* ZrY3O6 [R-3, rhombohedral]: DFT (r2SCAN) elastic stiffness C15 13.4 GPa
* HfRhGe [P-62m]: DFT (r2SCAN) reflectance at a wavelength of 450 nm 48 %, reflectance at a wavelength of 550 nm 47 %, reflectance at a wavelength of 633 nm 49 %, reflectance at a wavelength of 650 nm 49 %
* CaNiCu2 [R-3m]: DFT (r2SCAN) unscreened Drude plasma frequency ħω_p 5.42 eV, minimum unscreened ħω_p over polarizations 3.64 eV, lowest plasmon frequency 7.85 eV, −ε′/ε″ (633 nm) 0.32, solar energy absorption of an opaque layer 40 %, fraction of daylight transmitted by a 10-nm-thick film 33 %
* Y5SbTe4 [I4/mmm]: r²SCAN+rVV10 bulk modulus B_0 65 GPa